Computed values

HSE run on LiBaBi in P63/mmc finished: volume of the conventional unit cell (Z = 2) = 199.9 Å³